DFT results

crystal, system, theory, transition level above valence band (0/-1) [eV], transition level below conduction band (0/-1) [eV]
3R-tungsten(IV) selenide, "As on the Se site, 3a site at (0, 0, 0.25)", HSE06, 0.09, 1.45